Calculations on AlSiP₃ (#62) (temperature: 600, bands: hse06, carriers: electrons, doping: 19) with strained cells' stresses (r2SCAN) yield a longitudinal (P-wave) modulus fed into AMSET of 183 GPa.
With the study of a defect in HSE06 (with r2SCAN+rVV10's lattice and size correction), we obtain for Br(Te) in CaBi₂Te₄ (#166) an acceptor transition level of the defect above the valence band maximum (HSE06) of 1.19 eV, a HSE06 ionization energy of the deepest defect level, measured from the nearer band edge of 0.05 eV and a HSE06 depth of the Br donor level below the CBM of 0.05 eV.
With DFT-PBEsol, we obtain for Ta8CuAuGa2 (P422) (1 + 1 superlattice) an E_form of -0.11 eV per atom.
With r2SCAN+U, we obtain for LuV₂O₆ (#2) an electron mass 26° off the ab-plane normal of 9.7 m0, an electron effective mass along a direction 19° from [100] of 18 m0 and an electron effective mass at 9° from the normal to the ac plane of 42 m0.